rhombohedral KNS3 [No. 160] was studied in r²SCAN+SOC (remark: doubtful: it includes the strain energy of another functional's geometry), where its E_form equals -0.05 eV per atom.
amorphous 73.4SiO2-26.6B2O3 (mol%) was studied in r²SCAN+rVV10 (remark: a learned potential made the glass; the cells have voids), where its mean Z*_B equals 2.23 e, its mean Z*_O equals -1.57 e and its mean Z*_Si equals 3.24 e.
Within r²SCAN+rVV10, Mg2TeSe [Cm] is found to have a calculated min. direct gap of 2.78 eV and a calculated E_g^SOC of 2.63 eV.
Within r²SCAN with HSE06 band edges, the magnesium self-interstitial (Mg(i)) in orthorhombic MgZn2O3 [No. 44] (in the growth that favours it most) (remark: further charges may be stable) is found to have an E_f(q = +2, E_F = E_VBM) of -1.46 eV.
Within PBEsol, tetragonal Co2Ni9As [No. 123] (-2.4% biaxial strain in the (001) plane, other dimensions held) is found to have a density of states within about 0.4 eV of the Fermi energy of 1.235 states/eV per atom, a spin polarization around the Fermi energy of -56.11 %, a largest local magnetic moment (spin contribution) of 1.636 μB and a mean in-plane stress σ_∥ (positive = tensile) of -13.65 GPa.
Within r2SCAN, the (010) facet of orthorhombic gallium antimonate [No. 65] is found to have a surface ionisation energy of 8.11 eV.
Within HSE06, orthorhombic Cd3Zn2Se2Te3 [No. 44] (-2% biaxial strain in the (010) plane) is found to have a lowest optical-branch frequency at the BZ center (negative for an imaginary mode) of 28.85 1/cm.
Within r2SCAN, SrCa2Ag6 [P6/mmm] is found to have a Sr 4d partial density of states at the Fermi level per eV per Sr atom of 0.45, a Ca 3d partial density of states at the Fermi level per eV per Ca atom of 0.34 and an Ag 4d partial density of states at the Fermi level per eV per Ag atom of 0.025.
Within r2SCAN, tetragonal Ca2TaIr4Ge3 [No. 115] is found to have a number of electrons in occupied 4p states per Ge atom of 3.1 and an E_F-referenced center of mass of the occupied Ge 4p partial DOS of -4.15 eV.
triclinic Rb4BeO3 [No. 2] was studied in r2SCAN, where its K_0 equals 32 GPa.
Within PET-OMAD-S (machine-learned potential), tetragonal WPd2 [No. 139] is found to have an E_form of 0.03 eV per atom.
rhombohedral In6Ga7 [No. 166] was studied in r2SCAN, where its interband imaginary permittivity ε″ at 0.5 eV equals 239, its interband imaginary permittivity ε″ at 0.75 eV equals 164, its interband imaginary permittivity ε″ at 1 eV equals 93, its interband imaginary permittivity ε″ at 1.25 eV equals 55, its interband imaginary permittivity ε″ at 1.5 eV equals 35 and its interband imaginary permittivity ε″ at 2 eV equals 14.
hexagonal Ti4Cr2AlC5 [No. 194] (double counting: fixed, bands: r2scan, kelvin: 600) was studied in r²SCAN+DMFT at 600 K with a fixed double counting, paramagnetic, where its band gap of the paramagnetic state from DMFT equals 0.0 eV, its maximum persistent local moment μ_loc (one Cartesian component, paramagnetic DMFT) equals 0.75 μB and its maximum DMFT instantaneous local moment √⟨m_z²⟩ equals 2.05 μB.
amorphous Ti63Nb30Ta7 oxide was studied in r²SCAN+rVV10 (remark: a learned potential made the glass), where its density equals 4.62 g/cc.
Within r2SCAN, orthorhombic Ba2Ge [No. 62] is found to have an elastic stiffness C11 of 32.9 GPa, an elastic stiffness C12 of 14.6 GPa, an elastic stiffness C13 of 18.3 GPa, an elastic stiffness C22 of 41.1 GPa, an elastic stiffness C23 of 16.2 GPa and an elastic stiffness C33 of 42.6 GPa.
Within r2SCAN, a neutral phosphorus vacancy (VP) in monoclinic Ag3P11 [No. 8] (site 2a at 0.81 0 0.04, P-rich) is found to have a ΔE_f of 1.24 eV.
orthorhombic Sc3AlO [No. 65] was studied in r²SCAN+D3(BJ)-ATM, where its density of states within about 0.2 eV of the Fermi energy equals 0.493 states/eV per atom.
monoclinic NiAuSe4 [No. 10] was studied in r2SCAN, where its elastic stiffness C11 equals 62.3 GPa, its elastic stiffness C12 equals 23.5 GPa, its elastic stiffness C13 equals 16.5 GPa, its elastic stiffness C22 equals 136 GPa, its elastic stiffness C23 equals 34.7 GPa and its elastic stiffness C33 equals 69.3 GPa.
Within r2SCAN, rhombohedral BaPd12B6 [No. 166] is found to have a N(E_F) of 0.34 per eV per atom.
Within r²SCAN+rVV10, triclinic CoSc6Br10 [No. 2] is found to have a K_0 of 29 GPa.
orthorhombic NbRhIrPt [No. 47] was studied in r2SCAN, where its elastic stiffness C11 equals 462 GPa, its elastic stiffness C12 equals 219 GPa, its elastic stiffness C13 equals 215 GPa, its elastic stiffness C22 equals 462 GPa, its elastic stiffness C23 equals 210 GPa and its elastic stiffness C33 equals 459 GPa.
trigonal HoYCu2O4 [No. 164] was studied in HSE06 (remark: 4f levels left out), where its calculated min. direct gap equals 4.06 eV.
Within HSE06, Br migration by the interstitial mechanism in GaSb (zinc-blende, charge +1) (remark: The final single points moved r2SCAN's barrier by -0.14 eV, so it depends on the k-points, or on which electronic state a run finds; not checked against measurements) is found to have a migration energy for three-dimensional diffusion of 1.22 eV.
Within r2SCAN, NiNb4Se8 [P63/mmc] is found to have a magnetization of 0.076 T and a DOS spin polarization at E_F of -5 %.